First-principles data

| compound | symmetry | method | result |
|---|---|---|---|
| SrGa₂(P₂O₇)₂ | #2 | r2SCAN | conduction-band Fröhlich electron–phonon coupling constant 3.04; electron polaron stabilization energy 172 meV; polaronic electron mass 0.95 m₀; hole polaron coupling constant (Froehlich alpha) 9.82; average ħω_LO 54 meV |
| LaSnF7 | P21/c | r2SCAN | conduction-band Fröhlich electron–phonon coupling constant 5.35; electron polaron stabilization energy 259 meV; polaronic electron mass 4.5 m₀; average ħω_LO 45 meV |
| Ba₂ZrSe₂S₂ | #139 | r²SCAN+rVV10 and r²SCAN | conduction-band Fröhlich electron–phonon coupling constant 1.48; electron polaron stabilization energy 45 meV; polaronic electron mass 0.47 m₀; average ħω_LO 30 meV |
| Sr₃SbAs | #14 | r²SCAN+rVV10 and r²SCAN | conduction-band Fröhlich electron–phonon coupling constant 0.744; electron polaron stabilization energy 15 meV; polaronic electron mass 0.25 m₀; hole polaron coupling constant (Froehlich alpha) 2.24; polaron binding energy for holes 45 meV; average ħω_LO 19 meV |
| Ba₂HfS₄ | #139 | r²SCAN+rVV10 and r²SCAN | conduction-band Fröhlich electron–phonon coupling constant 1.58; electron polaron stabilization energy 54 meV; polaronic electron mass 0.46 m₀; hole polaron coupling constant (Froehlich alpha) 2.79; polaron binding energy for holes 96 meV; polaron-renormalized hole effective mass 2.0 m₀ |
| Ba₂WO₅ | #62 | r2SCAN | conduction-band Fröhlich electron–phonon coupling constant 5.97; average ħω_LO 49 meV |
| Y2Hf2O5Se2 | I4/mmm | r2SCAN | conduction-band Fröhlich electron–phonon coupling constant 1.97; electron polaron stabilization energy 115 meV; polaronic electron mass 1.3 m₀ |
| Mg3CdO4 | Pmn21 | r2SCAN | conduction-band Fröhlich electron–phonon coupling constant 1.23; electron polaron stabilization energy 93 meV; polaronic electron mass 0.43 m₀; hole polaron coupling constant (Froehlich alpha) 3.79; polaron binding energy for holes 301 meV; average ħω_LO 74 meV |
| CaHfGeO₅ | #15 | r2SCAN | conduction-band Fröhlich electron–phonon coupling constant 2.61; electron polaron stabilization energy 151 meV; polaronic electron mass 0.76 m₀; hole polaron coupling constant (Froehlich alpha) 4.77; polaron binding energy for holes 302 meV; average ħω_LO 56 meV |
| BaGeB2S6 | P1 | r2SCAN | conduction-band Fröhlich electron–phonon coupling constant 2.18; electron polaron stabilization energy 58 meV; polaronic electron mass 1.9 m₀; average ħω_LO 26 meV |
| Ca2Bi2Se5 | P-3m1 | r²SCAN+rVV10 and r²SCAN | conduction-band Fröhlich electron–phonon coupling constant 1.00; electron polaron stabilization energy 20 meV; polaronic electron mass 0.31 m₀; hole polaron coupling constant (Froehlich alpha) 1.44; polaron binding energy for holes 29 meV; polaron-renormalized hole effective mass 0.72 m₀ |
| BiTaF₈ | #11 | r²SCAN+rVV10 and r²SCAN | conduction-band Fröhlich electron–phonon coupling constant 13.6; hole polaron coupling constant (Froehlich alpha) 14.5; average ħω_LO 43 meV |
| KMg(NH)(NH2) | Pnma | r2SCAN | conduction-band Fröhlich electron–phonon coupling constant 2.91; electron polaron stabilization energy 120 meV; polaronic electron mass 0.77 m₀; average ħω_LO 40 meV |
| MgBe₂Se₃ | #9 | r2SCAN | conduction-band Fröhlich electron–phonon coupling constant 0.638; electron polaron stabilization energy 36 meV; polaronic electron mass 0.42 m₀; hole polaron coupling constant (Froehlich alpha) 0.949; polaron binding energy for holes 53 meV; average ħω_LO 55 meV |
| Ba₃BP₃O₁₂ | #73 | r2SCAN | conduction-band Fröhlich electron–phonon coupling constant 3.89; electron polaron stabilization energy 166 meV; polaronic electron mass 1.3 m₀; hole polaron coupling constant (Froehlich alpha) 20.0; average ħω_LO 40 meV |
| MgCdS2 | Cm | r2SCAN | conduction-band Fröhlich electron–phonon coupling constant 0.794; electron polaron stabilization energy 33 meV; polaronic electron mass 0.27 m₀; hole polaron coupling constant (Froehlich alpha) 1.68; polaron binding energy for holes 71 meV; polaron-renormalized hole effective mass 1.3 m₀ |
| CdBeSe2 | Pmn21 | r2SCAN | conduction-band Fröhlich electron–phonon coupling constant 0.517; electron polaron stabilization energy 18 meV; polaronic electron mass 0.20 m₀; hole polaron coupling constant (Froehlich alpha) 1.22; polaron binding energy for holes 42 meV; polaron-renormalized hole effective mass 1.1 m₀ |
| CsNdS₂ | #166 | r²SCAN+rVV10 and r²SCAN | conduction-band Fröhlich electron–phonon coupling constant 2.00; electron polaron stabilization energy 67 meV; polaronic electron mass 0.76 m₀; hole polaron coupling constant (Froehlich alpha) 2.60; polaron binding energy for holes 87 meV; polaron-renormalized hole effective mass 1.6 m₀ |
| La₂MgNiO₆ | #12 | r²SCAN+U | conduction-band Fröhlich electron–phonon coupling constant 2.17; electron polaron stabilization energy 119 meV; polaronic electron mass 1.8 m₀; hole polaron coupling constant (Froehlich alpha) 3.37; polaron binding energy for holes 189 meV; average ħω_LO 53 meV |
| NaH₂PO₄·2H₂O | #19 | r2SCAN | conduction-band Fröhlich electron–phonon coupling constant 2.92; electron polaron stabilization energy 224 meV; polaronic electron mass 0.98 m₀; average ħω_LO 74 meV |
| CaZn₂WN₄ | #31 | r2SCAN | conduction-band Fröhlich electron–phonon coupling constant 1.28; electron polaron stabilization energy 83 meV; polaronic electron mass 1.1 m₀; hole polaron coupling constant (Froehlich alpha) 1.67; polaron binding energy for holes 109 meV; polaron-renormalized hole effective mass 2.0 m₀ |
| C5H9LuN2O8 | C2221 | r²SCAN+rVV10 and r²SCAN | conduction-band Fröhlich electron–phonon coupling constant 10.8; average ħω_LO 45 meV |
| Zn₂In₂S₅ | #160 | r²SCAN+rVV10 and r²SCAN | conduction-band Fröhlich electron–phonon coupling constant 0.482; electron polaron stabilization energy 16 meV; polaronic electron mass 0.18 m₀ |
| As₂Te₃O₁₁ | #2 | r²SCAN+rVV10 and r²SCAN | conduction-band Fröhlich electron–phonon coupling constant 3.23; electron polaron stabilization energy 196 meV; polaronic electron mass 2.6 m₀; hole polaron coupling constant (Froehlich alpha) 4.20; polaron binding energy for holes 258 meV; polaron-renormalized hole effective mass 6.3 m₀ |
| inverse spinel Zn₂SnO₄ | #74 | r2SCAN | conduction-band Fröhlich electron–phonon coupling constant 1.09; electron polaron stabilization energy 75 meV; polaronic electron mass 0.30 m₀; hole polaron coupling constant (Froehlich alpha) 3.86; polaron binding energy for holes 277 meV; average ħω_LO 67 meV |
| Ba9Sc2Si6O24 | R-3 | r2SCAN | conduction-band Fröhlich electron–phonon coupling constant 5.00; electron polaron stabilization energy 266 meV; average ħω_LO 49 meV |
| SrCaAl₂Si₂N₆ | #1 | r2SCAN | conduction-band Fröhlich electron–phonon coupling constant 2.90; electron polaron stabilization energy 221 meV; polaronic electron mass 4.0 m₀; hole polaron coupling constant (Froehlich alpha) 2.62; polaron binding energy for holes 195 meV; polaron-renormalized hole effective mass 2.8 m₀ |